Compound & Symmetry & observed & Method & Remark & Result \\
\hline
rock-salt EuSe & No. 225 & zone-centre LO phonon = 182 cm⁻¹ (cubic, 300 K, IR measurement) & HSEsol & - & highest phonon at Γ with LO-TO splitting 178 cm⁻¹; LO phonon at Γ 178 cm⁻¹ \\
NaCl-type YbS & - & zone-centre LO phonon = 276 cm⁻¹ (77 K, IR) & revPBE & the same as without the splitting, since it is a metal in revPBE & highest phonon at Γ with LO-TO splitting 200 cm⁻¹ \\